We ran r²SCAN+rVV10 on trigonal HfSeTe (space group P3m1) and found that its volume of the unit cell (Z = 1) is 84.28 Å³.
When rhombohedral AlGa₂In₂As₅ (space group R3m) is calculated with DFT-PBE, the volume of the unit cell (hexagonal axes) is 780.4 Å³ and the number of formula units Z is 3.
When rhombohedral Sc₄PdGe₃O₁₄ (space group R-3m) is calculated with DFT-r2SCAN, the volume of the unit cell (hexagonal axes, 66 atoms) is 676.5 Å³.
We ran DFT-r2SCAN on AlB2-type ScB₂ and found that its volume of the unit cell is 30.13 Å³ and its number of formula units Z is 1.
We ran DFT-HSE06 on tetragonal GaNiAs (space group P4/nmm) and found that its volume of the unit cell (6 atoms) is 90.05 Å³.
We ran MACE-MPA-0 (machine-learned potential) on wurtzite CdTe (space group P63mc) and found that its volume of the unit cell is 147.4 Å³ and its number of atoms in the cell is 4.
We ran DFT-PBEsol on KCl and found that its volume of the unit cell (Z = 4) is 241.1 Å³.
We ran DFT-r2SCAN on orthorhombic PtGdCe (space group Pnma) and found that its volume of the unit cell (Z = 4) is 317.6 Å³ and its volume per atom is 26.47 Å³.
When cubic BeV₃ (space group Pm-3n) is calculated with DFT-PBE, the volume of the unit cell is 98.08 Å³ and the number of atoms in the cell is 8.
We ran r²SCAN+D4 on monoclinic InTl₂Cs₃O₆ (space group C2/m) and found that its volume of the unit cell is 425.4 Å³ and its number of atoms in the cell is 24.
When tetragonal Ag₂BeSiS₄ (space group I-42m) is calculated with DFT-PBEsol, the volume of the unit cell is 297.3 Å³ and the number of atoms in the cell is 16.
When rhombohedral Ge₄SnSiN₈ (space group R3m) is calculated with DFT-PBEsol, the volume of the unit cell (hexagonal axes) is 428.7 Å³, the number of formula units Z is 3 and the volume per atom is 10.21 Å³.